Simulation summary

Compound	Space group	Functional	Wire grid's extinction ratio at 365 nm [dB]	Wire grid's transmittance at 365 nm [%]
Ag2SbTe3	Immm	Meep, on r2SCAN+rVV10	26.4	71